{"formula": "Sn2FeSc8", "sg": "Immm", "xc": "r²SCAN", "rigidity modulus [GPa]": 40.3, "E [GPa]": 101, "Poisson's ratio ν": 0.25, "ρ [g/cm³]": 4.49, "bulk modulus under hydrostatic loading [GPa]": 68.3, "universal anisotropy index (5G_V/G_R + K_V/K_R − 6)": 0.18}
{"formula": "AuBiBaSe3", "sg": "P21/m", "xc": "r²SCAN+rVV10", "rigidity modulus [GPa]": 21.0, "E [GPa]": 54.0, "Poisson's ratio ν": 0.29, "ρ [g/cm³]": 7.60, "bulk modulus under hydrostatic loading [GPa]": 40.0, "universal anisotropy index (5G_V/G_R + K_V/K_R − 6)": 1.2}
{"formula": "AlMn5", "sg": "C2/m", "xc": "r²SCAN", "rigidity modulus [GPa]": 65, "E [GPa]": 151}
{"formula": "IrCd7Hg8Te8Se8", "sg": "P1", "xc": "r²SCAN+rVV10", "rigidity modulus [GPa]": 13, "E [GPa]": 37}
{"formula": "Mn4NiAuN2", "sg": "P-6m2", "xc": "r²SCAN", "rigidity modulus [GPa]": 73.6, "E [GPa]": 188, "Poisson's ratio ν": 0.28, "ρ [g/cm³]": 8.81, "bulk modulus under hydrostatic loading [GPa]": 143, "universal anisotropy index (5G_V/G_R + K_V/K_R − 6)": 0.01}
{"formula": "AlY6S4", "sg": "Cmcm", "xc": "r²SCAN", "rigidity modulus [GPa]": 44.1, "E [GPa]": 112, "Poisson's ratio ν": 0.27, "ρ [g/cm³]": 4.48, "bulk modulus under hydrostatic loading [GPa]": 83.1, "universal anisotropy index (5G_V/G_R + K_V/K_R − 6)": 0.58}
{"formula": "Ni2LiP3O10", "sg": "P21/m", "xc": "r²SCAN+U", "rigidity modulus [GPa]": 62.2, "E [GPa]": 159, "Poisson's ratio ν": 0.28, "ρ [g/cm³]": 3.69, "bulk modulus under hydrostatic loading [GPa]": 117, "universal anisotropy index (5G_V/G_R + K_V/K_R − 6)": 0.62}
{"formula": "ZnRu4Zr5", "sg": "P4/mmm", "xc": "r²SCAN", "rigidity modulus [GPa]": 81.2, "E [GPa]": 210, "Poisson's ratio ν": 0.30, "ρ [g/cm³]": 8.78, "bulk modulus under hydrostatic loading [GPa]": 171, "universal anisotropy index (5G_V/G_R + K_V/K_R − 6)": 0.16}
{"formula": "Ti8Tc3Ni5", "sg": "Pm-3m", "xc": "r²SCAN", "rigidity modulus [GPa]": 68, "E [GPa]": 182}
{"formula": "Ga2ZnTe3S", "sg": "P1", "xc": "r²SCAN+rVV10", "rigidity modulus [GPa]": 24.3, "E [GPa]": 60.6, "Poisson's ratio ν": 0.25, "ρ [g/cm³]": 5.31, "bulk modulus under hydrostatic loading [GPa]": 39.5, "universal anisotropy index (5G_V/G_R + K_V/K_R − 6)": 1.0}
{"formula": "CoFeF6", "sg": "P-1", "xc": "r²SCAN+U", "rigidity modulus [GPa]": 29.2, "E [GPa]": 65.2, "Poisson's ratio ν": 0.11, "ρ [g/cm³]": 3.84, "bulk modulus under hydrostatic loading [GPa]": 21.8, "universal anisotropy index (5G_V/G_R + K_V/K_R − 6)": 4.6}
{"formula": "TiZr4Sc3", "sg": "Pmm2", "xc": "r²SCAN", "rigidity modulus [GPa]": 39.9, "E [GPa]": 102, "Poisson's ratio ν": 0.28, "ρ [g/cm³]": 4.99, "bulk modulus under hydrostatic loading [GPa]": 78.2, "universal anisotropy index (5G_V/G_R + K_V/K_R − 6)": 0.05}
{"formula": "Cs2ZnN12", "sg": "Pca21", "xc": "r²SCAN", "rigidity modulus [GPa]": 5.6, "E [GPa]": 14.6, "Poisson's ratio ν": 0.31, "ρ [g/cm³]": 3.01, "bulk modulus under hydrostatic loading [GPa]": 11.6, "universal anisotropy index (5G_V/G_R + K_V/K_R − 6)": 2.0}
{"formula": "TiBiS2", "sg": "R-3m", "xc": "r²SCAN", "rigidity modulus [GPa]": 24.3, "E [GPa]": 65.6, "Poisson's ratio ν": 0.35, "ρ [g/cm³]": 6.07, "bulk modulus under hydrostatic loading [GPa]": 72.7, "universal anisotropy index (5G_V/G_R + K_V/K_R − 6)": 6.8}
{"formula": "Mo2FeCsO8", "sg": "P-3", "xc": "r²SCAN+U", "rigidity modulus [GPa]": 16.5, "E [GPa]": 36.2, "Poisson's ratio ν": 0.10, "ρ [g/cm³]": 3.83, "bulk modulus under hydrostatic loading [GPa]": 14.9, "universal anisotropy index (5G_V/G_R + K_V/K_R − 6)": 2.1}
{"formula": "Cu2MgGeSeS3", "sg": "Cm", "xc": "r²SCAN", "rigidity modulus [GPa]": 29, "E [GPa]": 77}
{"formula": "Ru2CrMg3", "sg": "I-4m2", "xc": "r²SCAN", "rigidity modulus [GPa]": 43, "E [GPa]": 109}
{"formula": "Sn2BeMgAs4", "sg": "I-4", "xc": "r²SCAN+rVV10", "rigidity modulus [GPa]": 33, "E [GPa]": 84}
{"formula": "ThY5N6", "sg": "C2/m", "xc": "r²SCAN", "rigidity modulus [GPa]": 116, "E [GPa]": 285}
{"formula": "FeCo3Al2", "sg": "P4/mmm", "xc": "r²SCAN", "rigidity modulus [GPa]": 124, "E [GPa]": 306, "Poisson's ratio ν": 0.23, "ρ [g/cm³]": 6.95, "bulk modulus under hydrostatic loading [GPa]": 189, "universal anisotropy index (5G_V/G_R + K_V/K_R − 6)": 0.43}
{"formula": "VZnGa", "sg": "P4/nmm", "xc": "r²SCAN", "rigidity modulus [GPa]": 56.5, "E [GPa]": 142, "Poisson's ratio ν": 0.26, "ρ [g/cm³]": 7.03, "bulk modulus under hydrostatic loading [GPa]": 96.1, "universal anisotropy index (5G_V/G_R + K_V/K_R − 6)": 0.68}
{"formula": "GdGa", "sg": "Cmcm", "xc": "r²SCAN", "rigidity modulus [GPa]": 40.6, "E [GPa]": 101, "Poisson's ratio ν": 0.25, "ρ [g/cm³]": 7.72, "bulk modulus under hydrostatic loading [GPa]": 66.3, "universal anisotropy index (5G_V/G_R + K_V/K_R − 6)": 0.89}
{"formula": "Fe2MnV4", "sg": "I4/mmm", "xc": "r²SCAN", "rigidity modulus [GPa]": 80, "E [GPa]": 195}
{"formula": "Ti3LaO7", "sg": "P21/m", "xc": "r²SCAN+U", "rigidity modulus [GPa]": 74.8, "E [GPa]": 193, "Poisson's ratio ν": 0.29, "ρ [g/cm³]": 4.96, "bulk modulus under hydrostatic loading [GPa]": 143, "universal anisotropy index (5G_V/G_R + K_V/K_R − 6)": 0.38}
{"formula": "ZnFeY4", "sg": "C2/c", "xc": "r²SCAN", "rigidity modulus [GPa]": 19.4, "E [GPa]": 51.0, "Poisson's ratio ν": 0.32, "ρ [g/cm³]": 5.05, "bulk modulus under hydrostatic loading [GPa]": 46.4, "universal anisotropy index (5G_V/G_R + K_V/K_R − 6)": 0.51}
{"formula": "ThRhBi", "sg": "F-43m", "xc": "r²SCAN+rVV10", "rigidity modulus [GPa]": 45.8, "E [GPa]": 121, "Poisson's ratio ν": 0.33, "ρ [g/cm³]": 11.7, "bulk modulus under hydrostatic loading [GPa]": 116, "universal anisotropy index (5G_V/G_R + K_V/K_R − 6)": 0.51}
{"formula": "Ca3BN3", "sg": "P4/mmm", "xc": "r²SCAN+rVV10", "rigidity modulus [GPa]": 29, "E [GPa]": 79}
{"formula": "BaMnIrP2", "sg": "I-4m2", "xc": "r²SCAN", "rigidity modulus [GPa]": 36.6, "E [GPa]": 94.0, "Poisson's ratio ν": 0.28, "ρ [g/cm³]": 7.43, "bulk modulus under hydrostatic loading [GPa]": 72.6, "universal anisotropy index (5G_V/G_R + K_V/K_R − 6)": 0.52}
{"formula": "Ba2Ge2Se5", "sg": "Pnma", "xc": "r²SCAN+rVV10", "rigidity modulus [GPa]": 16.5, "E [GPa]": 41.8, "Poisson's ratio ν": 0.26, "ρ [g/cm³]": 5.11, "bulk modulus under hydrostatic loading [GPa]": 29.2, "universal anisotropy index (5G_V/G_R + K_V/K_R − 6)": 0.63, "experiment": "Ba2Ge2Se5 (orthorhombic): density = 5.113 g/cm³ (calculated from X-ray cell)"}
{"formula": "Fe2DySiC", "sg": "Cmcm", "xc": "r²SCAN", "rigidity modulus [GPa]": 84.4, "E [GPa]": 212, "Poisson's ratio ν": 0.26, "ρ [g/cm³]": 7.73, "bulk modulus under hydrostatic loading [GPa]": 144, "universal anisotropy index (5G_V/G_R + K_V/K_R − 6)": 0.54}
{"formula": "NbPdB", "sg": "Cmcm", "xc": "r²SCAN", "rigidity modulus [GPa]": 117, "E [GPa]": 303, "Poisson's ratio ν": 0.29, "ρ [g/cm³]": 9.32, "bulk modulus under hydrostatic loading [GPa]": 240, "universal anisotropy index (5G_V/G_R + K_V/K_R − 6)": 1.1}
{"formula": "Hg3AsSe4I", "sg": "P63mc", "xc": "r²SCAN+rVV10", "rigidity modulus [GPa]": 13.9, "E [GPa]": 35.7, "Poisson's ratio ν": 0.28, "ρ [g/cm³]": 7.16, "bulk modulus under hydrostatic loading [GPa]": 23.3, "universal anisotropy index (5G_V/G_R + K_V/K_R − 6)": 1.2}